Simulation summary

r2SCAN disordered spins, mean field gives TaCo2Ir (space group P4/mmm) (transition: Curie) a mean-field Curie temperature from disordered spins of 173 K.